Mg4ZnIn4 (I4/mmm) | DFT (r2SCAN) (remark: metallic, and in good metals electrons carry most of the heat) | B/G 6.05 | longitudinal wave speed cL 3.35 km/s | transverse sound velocity 1.23 km/s | mean acoustic wave velocity 1.40 km/s | Debye temperature 148 K | κph,min 0.41 W/m·K
TaVSe₃ (C2/m) | r2SCAN+rVV10 | B/G 1.61 | longitudinal wave speed cL 3.45 km/s | transverse sound velocity 2.01 km/s | mean acoustic wave velocity 2.23 km/s | Debye temperature 240 K | κph,min 0.54 W/m·K
triclinic RbNbO₃ | DFT (r2SCAN) | B/G 2.07 | longitudinal wave speed cL 4.14 km/s | transverse sound velocity 2.24 km/s | mean acoustic wave velocity 2.50 km/s | Debye temperature 287 K | κph,min 0.71 W/m·K
Sr4RhGa3 (Pmm2) | DFT (r2SCAN) (remark: metallic, and in good metals electrons carry most of the heat) | B/G 1.80 | longitudinal wave speed cL 3.60 km/s | transverse sound velocity 2.04 km/s | mean acoustic wave velocity 2.26 km/s | Debye temperature 217 K | κph,min 0.44 W/m·K
CdAl₄P₄Se (R3m) | DFT (r2SCAN) | B/G 1.98 | longitudinal wave speed cL 6.51 km/s | transverse sound velocity 3.58 km/s | mean acoustic wave velocity 3.99 km/s | Debye temperature 425 K | κph,min 0.97 W/m·K
Ba₂AgAu₃As₄ (P4̄m2) | DFT (r2SCAN) (remark: metallic, and in good metals electrons carry most of the heat) | B/G 2.85 | longitudinal wave speed cL 3.46 km/s | transverse sound velocity 1.69 km/s | mean acoustic wave velocity 1.90 km/s | Debye temperature 198 K | κph,min 0.47 W/m·K
Zr₆TiAs₂ (P6̄2m) | DFT (r2SCAN) (remark: metallic, and in good metals electrons carry most of the heat) | B/G 2.04 | longitudinal wave speed cL 5.30 km/s | transverse sound velocity 2.89 km/s | mean acoustic wave velocity 3.22 km/s | Debye temperature 350 K | κph,min 0.82 W/m·K
EuPdSi (P213) | DFT (r2SCAN) (remark: metallic, and in good metals electrons carry most of the heat) | B/G 3.65 | longitudinal wave speed cL 3.92 km/s | transverse sound velocity 1.76 km/s | mean acoustic wave velocity 1.98 km/s | Debye temperature 210 K | κph,min 0.53 W/m·K